formula; symmetry; functional; result
cubic Ag1 Bi2 S4; #227; r2SCAN+rVV10; "electron occupation of the 4d subshell per silver atom 9.7; silver 4d band centre (filled states only, Fermi level at zero) -3.43 eV; electron occupation of the 6s subshell per bismuth atom 1.9; bismuth 6s band centre (filled states only, Fermi level at zero) -10.06 eV; electron occupation of the 6p subshell per bismuth atom 2.2; electron occupation of the 3p subshell per sulfur atom 4.7"
Cs2TlGaCl6; Fm-3m; r2SCAN+rVV10; "electron occupation of the 5p subshell per cesium atom 6.0; occupied Cs 5p band center relative to the valence band maximum -7.04 eV; electron occupation of the 6s subshell per thallium atom 1.9; occupied Tl 6s band center relative to the valence band maximum -3.10 eV; electron occupation of the 6p subshell per thallium atom 0.9; electron occupation of the 4s subshell per gallium atom 0.9"
triclinic C₂₀H₂₄As₂Cl₂O₄S₄; #2; r2SCAN+rVV10; "electron occupation of the 4p subshell per arsenic atom 2.3; occupied As 4p band center relative to the valence band maximum -3.94 eV; electron occupation of the 2p subshell per oxygen atom 4.2; occupied O 2p band center relative to the valence band maximum -4.95 eV; electron occupation of the 3p subshell per sulfur atom 4.1; occupied S 3p band center relative to the valence band maximum -2.83 eV"
tetragonal B2 La1 Rh2; #139; r2SCAN meta-GGA; "electron occupation of the 2p subshell per boron atom 2.3; boron 2p band centre (filled states only, Fermi level at zero) -3.55 eV"
TaRhCu2; I-4m2; r2SCAN meta-GGA; "electron occupation of the 5d subshell per tantalum atom 4.1; tantalum 5d band centre (filled states only, Fermi level at zero) -3.35 eV; electron occupation of the 4d subshell per rhodium atom 8.3; rhodium 4d band centre (filled states only, Fermi level at zero) -3.46 eV; electron occupation of the 3d subshell per copper atom 9.6; copper 3d band centre (filled states only, Fermi level at zero) -3.84 eV"
trigonal CmSiBO₅; #144; r2SCAN meta-GGA; "electron occupation of the 2p subshell per boron atom 1.1; occupied B 2p band center relative to the valence band maximum -6.34 eV; electron occupation of the 2p subshell per oxygen atom 5.0; occupied O 2p band center relative to the valence band maximum -3.36 eV"
trigonal F1 O8 Pa1 S2; #164; r2SCAN meta-GGA; "electron occupation of the 2p subshell per oxygen atom 4.7; occupied O 2p band center relative to the valence band maximum -2.91 eV; electron occupation of the 2p subshell per fluorine atom 5.4; occupied F 2p band center relative to the valence band maximum -3.27 eV"
triclinic C₉H₆Br₃N; #2; r2SCAN+rVV10; "electron occupation of the 2p subshell per carbon atom 2.7; occupied C 2p band center relative to the valence band maximum -5.52 eV; electron occupation of the 1s subshell per hydrogen atom 0.7; occupied H 1s band center relative to the valence band maximum -6.38 eV; electron occupation of the 2p subshell per nitrogen atom 3.0; occupied N 2p band center relative to the valence band maximum -5.91 eV"
monoclinic B1 K3 S3; #14; r2SCAN+rVV10; "electron occupation of the 3p subshell per potassium atom 6.0; occupied K 3p band center relative to the valence band maximum -13.48 eV; electron occupation of the 2p subshell per boron atom 2.3; electron occupation of the 3p subshell per sulfur atom 4.9; occupied S 3p band center relative to the valence band maximum -1.89 eV"
monoclinic Ag2 Ga3 Zn3; #12; r2SCAN meta-GGA; "electron occupation of the 4d subshell per silver atom 9.8; silver 4d band centre (filled states only, Fermi level at zero) -5.64 eV; electron occupation of the 3d subshell per zinc atom 10; zinc 3d band centre (filled states only, Fermi level at zero) -7.94 eV; electron occupation of the 4s subshell per gallium atom 1.4; gallium 4s band centre (filled states only, Fermi level at zero) -6.53 eV"
orthorhombic Ba1 Pd2 Sr1; #26; r2SCAN meta-GGA; "electron occupation of the 5p subshell per barium atom 6.0; barium 5p band centre (filled states only, Fermi level at zero) -13.54 eV; electron occupation of the 4d subshell per palladium atom 9.7; palladium 4d band centre (filled states only, Fermi level at zero) -2.35 eV"
tetragonal Co1 Ga1 Hf4; #124; r2SCAN meta-GGA; "electron occupation of the 5d subshell per hafnium atom 3.0; hafnium 5d band centre (filled states only, Fermi level at zero) -1.63 eV; electron occupation of the 3d subshell per cobalt atom 7.9; cobalt 3d band centre (filled states only, Fermi level at zero) -2.09 eV; electron occupation of the 4s subshell per gallium atom 1.1; gallium 4s band centre (filled states only, Fermi level at zero) -6.61 eV"